DFT results

We ran DFT-LDA on CdK₂S₄Sn in I4̄ and found that its unit cell volume (Z = 2) is 427.7 Å³. We ran r2SCAN+rVV10 on Te₂TlTm in R3̄m and found that its cell volume (hexagonal axes) is 401.0 Å³ and its number of atoms in the cell is 12. When Be₂P₄SiSn in I4̄ is calculated with r²SCAN, the volume of the conventional unit cell is 291.8 Å³ and the number of formula units Z is 2. When Au₂GdSn in Fm3̄m is calculated with r²SCAN, the cell volume V is 348.3 Å³, the number of atoms in the cell is 16 and the volume per atom is 21.77 Å³. We ran optB86b-vdW on monoclinic N2O4 in P21/c and found that its volume of the conventional unit cell is 157.2 Å³, its number of formula units Z is 2 and its volume per atom is 13.10 Å³. When InNbO₄ (indium niobate) in F4̄3m is calculated with mBEEF, the unit cell volume is 699.8 Å³ and the number of formula units Z is 4. We ran PET-OMat-S (machine-learned potential) on CaLa₂Zn₆ in P6/mmm and found that its unit cell volume is 205.2 Å³, its number of atoms in the cell is 9 and its volume per atom is 22.80 Å³. We ran r²SCAN on CuGaO₂ (copper gallium oxide) in I4̄2d and found that its unit-cell volume (16 atoms) is 187.6 Å³ and its volume per atom is 11.73 Å³.